DFT-PBEsol run on cubic BeZrIrAl intermetallic (F-43m) (remark: doubtful) finished: one-third of the trace of the high-frequency dielectric tensor = 23.41, zero-frequency electronic refractive index (directional average) = 4.839
DFT-r2SCAN run on LiAgSe (Pmn21) (remark: doubtful) finished: one-third of the trace of the high-frequency dielectric tensor = 6.150, zero-frequency electronic refractive index (directional average) = 2.480
EV93 run on hexagonal rubidium scandium telluride RbScTe₂ (P6₃/mmc), (0001) in-plane biaxial strain of +0.8% finished: one-third of the trace of the high-frequency dielectric tensor = 7.178, zero-frequency electronic refractive index (directional average) = 2.679
DFT (LDA) run on tetragonal lithium yttrium sulfide LiYS₂ (I-42d) finished: one-third of the trace of the high-frequency dielectric tensor = 4.432, zero-frequency electronic refractive index (directional average) = 2.105, optical birefringence (extraordinary minus ordinary) = 0.053
DFT-PBEsol run on monoclinic ordered Mg₀.₂₅Cd₀.₂₅Zn₀.₅O (Pm) (remark: doubtful: the k-mesh, or the interpolation on it, may be too coarse) finished: one-third of the trace of the high-frequency dielectric tensor = 5.142
AM05 run on BaGeF6 (Fm-3m) finished: one-third of the trace of the high-frequency dielectric tensor = 1.843, zero-frequency electronic refractive index (directional average) = 1.358, optical birefringence (extraordinary minus ordinary) = 0.000
DFT-PBEsol run on rhombohedral B₃Al₄P₃As₄ (R3m) (remark: doubtful) finished: one-third of the trace of the high-frequency dielectric tensor = 10.43, average κ_L at 300 K = 24.40 W/m·K, κ_lat ⊥ c at 300 K = 30.66 W/m·K, lattice contribution to the c-axis thermal conductivity at 300 K = 11.88 W/m·K, mean κ_lat of the monoisotopic crystal at T = 300 K = 24.57 W/m·K, zero-frequency electronic refractive index (directional average) = 3.230
DFT-PBEsol run on orthorhombic yttrium tungsten nitride YWN₃ (Cmcm) finished: one-third of the trace of the high-frequency dielectric tensor = 8.454, zero-frequency electronic refractive index (directional average) = 2.908
DFT-r2SCAN run on Ca2WO5 (C2/c) finished: one-third of the trace of the high-frequency dielectric tensor = 4.209, zero-frequency electronic refractive index (directional average) = 2.051